Simulation summary

DFT (r2SCAN) run on TaVPt6 [P4/mmm] finished: volume magnetization μ0M = 0.20 T, spin polarization ratio at the Fermi level = 70 %
r2SCAN+rVV10 run on EuAtBr [Pnma] finished: volume magnetization μ0M = 0.81 T
DFT (r2SCAN) run on HfCoRh2 [P4/mmm] finished: volume magnetization μ0M = 0.48 T, spin polarization ratio at the Fermi level = -50 %
r2SCAN+rVV10 run on CsCeHg2Br8 [P-1] finished: volume magnetization μ0M = 0.027 T
r2SCAN+U run on LiTl2PuBr6 [P21/c] finished: volume magnetization μ0M = 0.18 T
r2SCAN+U run on Rb5Pu2F12 [C2/m] finished: volume magnetization μ0M = 0.28 T, spin polarization ratio at the Fermi level = 100 %
DFT (r2SCAN) run on CrCoRuGe [F-43m] finished: volume magnetization μ0M = 0.70 T, spin polarization ratio at the Fermi level = 89 %
r2SCAN+rVV10 run on GaTa4Te4Se4 [F-43m] finished: volume magnetization μ0M = 0.033 T
DFT (r2SCAN) run on Li3MnU3S8 [R-3m] finished: volume magnetization μ0M = 0.43 T, spin polarization ratio at the Fermi level = 100 %
DFT (r2SCAN) run on Rb3NpTi2O8 [P-3m1] finished: volume magnetization μ0M = 0.092 T
r2SCAN+U+rVV10 run on KTl2TiCl6 [P-1] finished: volume magnetization μ0M = 0.041 T
r2SCAN+U run on NaTi2(P2O7)2 [P1] finished: volume magnetization μ0M = 0.044 T
r2SCAN+U run on Ba7Fe(BO3)6 [R-3] finished: volume magnetization μ0M = 0.099 T, spin polarization ratio at the Fermi level = 99 %
r2SCAN+rVV10 run on Rb4CrS4 [P42/nmc] finished: volume magnetization μ0M = 0.082 T
DFT (r2SCAN) run on Cu3NiCr8Se16 [R3m] finished: volume magnetization μ0M = 0.42 T, spin polarization ratio at the Fermi level = 49 %
DFT (r2SCAN) run on SrLaNi10 [Pmmm] finished: volume magnetization μ0M = 0.29 T, spin polarization ratio at the Fermi level = -61 %
DFT (r2SCAN) run on Ti3VFe4 [P4/mmm] finished: volume magnetization μ0M = 0.25 T, spin polarization ratio at the Fermi level = 6 %
DFT (r2SCAN) run on TaPd12Au3 [P4/mmm] finished: volume magnetization μ0M = 0.051 T, spin polarization ratio at the Fermi level = -20 %
DFT (r2SCAN) run on Ni3Pt2 [P21/m] finished: volume magnetization μ0M = 0.54 T, spin polarization ratio at the Fermi level = -55 %
DFT (r2SCAN) run on PbGaPuO5 [C2/c] finished: volume magnetization μ0M = 0.29 T
DFT (r2SCAN) run on LaNi3Cu [Imma] finished: volume magnetization μ0M = 0.036 T, spin polarization ratio at the Fermi level = -27 %
DFT (r2SCAN) run on La5InAl2 [I4/mcm] finished: volume magnetization μ0M = 0.018 T, spin polarization ratio at the Fermi level = -5 %
r2SCAN+rVV10 run on Rb2Pa2S5 [Cmce] finished: volume magnetization μ0M = 0.10 T
DFT (r2SCAN) run on HfZrFe10 [Pmmm] finished: volume magnetization μ0M = 1.60 T, spin polarization ratio at the Fermi level = -30 %
DFT (r2SCAN) run on NiPd3Cu4 [P4/mmm] finished: volume magnetization μ0M = 0.077 T, spin polarization ratio at the Fermi level = -51 %
DFT (r2SCAN) run on Co8N [Fm-3m] finished: volume magnetization μ0M = 1.70 T, spin polarization ratio at the Fermi level = -68 %
DFT (r2SCAN) run on Fe3Ni2Pd2 [Cmmm] finished: volume magnetization μ0M = 1.49 T, spin polarization ratio at the Fermi level = -59 %
DFT (r2SCAN) run on Ca28Ga11 [Imm2] finished: volume magnetization μ0M = 0.008 T, spin polarization ratio at the Fermi level = 66 %
DFT (r2SCAN) run on NaCr5Se8 [C2/m] finished: volume magnetization μ0M = 0.58 T
DFT (r2SCAN) run on Ta3Fe2 [P4/mmm] finished: volume magnetization μ0M = 0.30 T, spin polarization ratio at the Fermi level = 49 %
DFT (r2SCAN) run on Sc5Si4 [Pnma] finished: volume magnetization μ0M = 0.090 T, spin polarization ratio at the Fermi level = 27 %
DFT (r2SCAN) run on MgFeRh2 [P4/mmm] finished: volume magnetization μ0M = 0.94 T, spin polarization ratio at the Fermi level = 2 %